Formula, Space group, Case, Functional, Electronic heat capacity coefficient γ [mJ/(mol K²)]
cubic TiVFeCo, F-43m, -0.8% biaxial strain in the (001) plane, PBEsol+DMFT, 31.928
tetragonal CaRu2GeAs, I4mm, -, PBEsol+DMFT, 7.460
tetragonal Pb2NiO3F, P4/nmm, -, PBEsol+DMFT, 12.677
monoclinic NiCo2Se4, C2/m, "(001) surface, 10.5 Å film", PBEsol+DMFT, 21.196
Co4PtNi, Pmm2, "(110) surface, 6.2 Å film", PBEsol+DMFT, 124.86
CrB-type VB, Cmcm, "-2.25% uniaxial strain along [100], other dimensions held", PBEsol+DMFT, 1.710
Pd6NiAg, P4/mmm, +1% uniaxial strain along [001], PBEsol+DMFT, 25.848
tetragonal VCo6Ge, P4/mmm, -, PBEsol+DMFT, 56.368